formula	space group	system	method	remark	absolute Seebeck coefficient S(T = 900 K) at doping level N = 1e+18 cm⁻³ [uV/K]	absolute Seebeck coefficient S(T = 900 K) at doping level N = 1e+19 cm⁻³ [uV/K]	absolute Seebeck coefficient S(T = 900 K) at doping level N = 1e+20 cm⁻³ [uV/K]	absolute Seebeck coefficient S(T = 900 K) at doping level N = 1e+21 cm⁻³ [uV/K]
AgAuF₄	I4/mcm, No. 140	holes	HSE06 + SOC	The holes are so heavy that they may hop rather than move in bands, which the calculation assumes	864	666	467	269
BaSrTiSe₄	P2₁/m, No. 11	mobile electrons	HSE06 + SOC	-	-691	-493	-298	-126
Cs₂H₆TeO₆Cl₂	P2₁/c, No. 14	holes	r2SCAN + SOC	The holes are so heavy that they may hop rather than move in bands, which the calculation assumes	846	647	449	250
RbH₅P₂O₈	C2/c, No. 15	holes	HSE06 + SOC	The holes are so heavy that they may hop rather than move in bands, which the calculation assumes	881	683	484	285